Simulation summary

formula	space group	functional	result
Ba₂Rh₄Ga₂AsP	Amm2	PET-OMat-S (machine-learned potential)	cell volume 431.1 Å³; number of formula units Z 2
CeAl	Cmcm	SevenNet-l3i5 (machine-learned potential)	volume of the conventional unit cell (8 atoms) 191.7 Å³
MoTcBr₇	P1̄	r2SCAN+rVV10	unit cell volume 1017 Å³; number of atoms in the cell 36
Ce₂CuAuO₂S₂	P2₁/m	SevenNet-l3i5 (machine-learned potential)	volume of the unit cell 279.7 Å³; number of formula units Z 2
HgBeCrF4	P42/mmc	r2SCAN+rVV10	unit cell volume (Z = 2) 255.1 Å³
Au₃PS₃	R3c	DFT-PBEsol	conventional cell volume (hexagonal axes) 854.4 Å³; number of formula units Z 6
TiSiC2	R3m	PET-OMat-S (machine-learned potential)	unit cell volume (hexagonal axes) 143.2 Å³; number of atoms in the cell 12; volume per atom 11.93 Å³
chalcopyrite AgGaSe₂	I4̄2d	DFT-PBEsol	volume of the conventional unit cell 391.3 Å³; number of atoms in the cell 16
PbGe2Se3	P-3m1	MACE-MPA-0 (machine-learned potential)	cell volume (Z = 1) 150.0 Å³
beta-SnTe	-	PET-OMAD-S (machine-learned potential)	volume of the conventional unit cell (8 atoms) 247.8 Å³
CaAgZnSi2	I-4m2	MACE-MPA-0 (machine-learned potential)	unit cell volume 187.3 Å³; number of formula units Z 2; volume per atom 18.73 Å³
Ba₃CdGe₂O₈	P3̄m1	DFT-r2SCAN	unit cell volume 222.5 Å³; number of atoms in the cell 14
C₁₁H₁₂FIN₄O₃	P1	HSE06+D3	unit cell volume (Z = 1) 324.1 Å³
CsKPb₂O₃	C2	vdW-DF3-opt2	unit-cell volume (Z = 4) 673.3 Å³
LiAm₂Br₆	C2/m	r2SCAN+rVV10	volume of the conventional unit cell 572.6 Å³; number of formula units Z 2; volume per atom 31.81 Å³
CuBS₂	C222	r2SCANh	cell volume 562.4 Å³; number of formula units Z 10; volume per atom 14.06 Å³
FeCoNiAl	P4mm	DFT-PBEsol	volume of the conventional unit cell 45.71 Å³; number of atoms in the cell 4
PtNi2Si4	R-3m	PET-OMat-S (machine-learned potential)	unit cell volume (hexagonal axes) 291.7 Å³; number of formula units Z 3
Bi₂GeTe₄	C2/m	MACE-MPA-0 (machine-learned potential)	volume of the unit cell 472.6 Å³; number of formula units Z 2; volume per atom 33.75 Å³
ordered Sc₀.₂₅Ga₀.₅Al₀.₂₅N	P4̄m2	DFT-PBEsol	conventional cell volume 94.60 Å³; number of atoms in the cell 8
rock-salt NaBr	Fm3̄m	DFT-r2SCAN	unit cell volume 210.9 Å³; number of formula units Z 4
SiO₂	I4̄m2	BKS (force field)	unit cell volume (Z = 10) 648.5 Å³; volume per atom 21.62 Å³
FeCoNi3	R3m	DFT-r2SCAN	unit cell volume (hexagonal axes, Z = 3) 162.2 Å³
AgCuAu₃Sn₃	P3m1	DFT-r2SCAN	volume of the conventional unit cell (Z = 1) 169.7 Å³